Task: estimate the DFT-r2SCAN result for B2 C1 N1 Pd2 Y2 (P4mm).
Answer: bare conduction-electron plasma energy Ep 4.71 eV, smallest principal Drude plasma energy ħω_p 4.45 eV, lowest volume plasmon energy Ep 13.20 eV, solar energy absorption of an opaque layer 54 %, visible light transmittance of a 10 nm film 43 % and spectral width of the hyperbolic regime 0.00 eV